Ga2PBr (No. 123) was studied in SevenNet-0 (machine-learned potential), where its volume of the conventional unit cell (Z = 1) equals 83.90 Å³ and its volume per atom equals 20.97 Å³.
Within MACE-MPA-0 (machine-learned potential), Al3Rh4Sc (No. 166) is found to have a volume of the conventional unit cell (hexagonal axes, 24 atoms) of 343.1 Å³.
GaMnO3 (No. 194) was studied in CHGNet 0.3.0 (machine-learned potential), where its conventional cell volume equals 108.8 Å³, its number of atoms in the cell equals 10 and its volume per atom equals 10.88 Å³.
YNaB2C6 (No. 187) was studied in r²SCAN, where its volume of the unit cell equals 105.2 Å³ and its number of atoms in the cell equals 10.
Within SevenNet-0 (machine-learned potential), AuAgK6O2 (No. 187) is found to have a unit cell volume of 332.0 Å³ and a number of atoms in the cell of 10.
Within GGA-PBE, La2SbO6B (No. 6) is found to have a cell volume of 146.2 Å³ and a number of atoms in the cell of 10.
Within GGA-PBEsol, scandium orthophosphate (No. 82) is found to have a unit-cell volume of 259.7 Å³, a number of atoms in the cell of 12 and a volume per atom of 21.64 Å³.
KIrF6 (R-3m) was studied in GGA-PBEsol, where its unit cell volume (hexagonal axes, 24 atoms) equals 369.9 Å³ and its volume per atom equals 15.41 Å³.
Within r²SCAN, VNaP2S6 (No. 13) is found to have a cell volume V (20 atoms) of 482.0 Å³.
Within r²SCAN, silver(I) carbonate (No. 12) is found to have a volume of the unit cell of 306.4 Å³, a number of atoms in the cell of 24 and a volume per atom of 12.77 Å³.
VMn (Pm-3m) was studied in SCAN, where its unit cell volume equals 23.36 Å³ and its number of atoms in the cell equals 2.
VNaCl2F4 (No. 12) was studied in r²SCAN, where its cell volume equals 331.8 Å³ and its number of formula units Z equals 2.
Within r²SCAN, Ga10PtSr3O20 (No. 12) is found to have a unit cell volume of 882.6 Å³ and a number of formula units Z of 2.
Within r²SCAN, ordered Mg0.25Cd0.25Zn0.5O (No. 38) is found to have a unit cell volume (16 atoms) of 214.6 Å³ and a volume per atom of 13.41 Å³.
ordered NiGa0.5Al0.5 (No. 123) was studied in PET-OMat-S (machine-learned potential), where its unit cell volume (4 atoms) equals 48.66 Å³.
Within HSE, Nb3Fe2Ni (I4/mmm) (remark: doubtful) is found to have a volume of the conventional unit cell of 361.1 Å³, a number of atoms in the cell of 24 and a volume per atom of 15.05 Å³.
Within rVV10, L21 SnCuRh2 is found to have a unit-cell volume (16 atoms) of 245.8 Å³.
Within CHGNet 0.3.0 (machine-learned potential), ZrO2 (P42/nmc) is found to have a unit cell volume of 70.37 Å³ and a number of atoms in the cell of 6.
SrIn6Zn4 (P-6m2) was studied in r²SCAN, where its volume of the unit cell (11 atoms) equals 252.1 Å³.
Within PET-OMAD-S (machine-learned potential), Zr2ScSi (No. 119) is found to have a unit-cell volume of 154.3 Å³ and a number of atoms in the cell of 8.
NpLi2O3 (No. 65) was studied in r2SCAN+U, where its unit cell volume equals 151.2 Å³ and its number of formula units Z equals 2.
VMgCsF6 (No. 74) was studied in r2SCAN+U, where its volume of the conventional unit cell equals 555.5 Å³ and its number of atoms in the cell equals 36.
Within GGA-PBEsol, ordered ZnSe0.5Te0.5 (No. 156) is found to have a conventional cell volume (4 atoms) of 100.6 Å³.
TiHf2Se3Te3 (No. 156) was studied in r2SCAN+D3(BJ), where its cell volume equals 240.9 Å³, its number of formula units Z equals 1 and its volume per atom equals 26.77 Å³.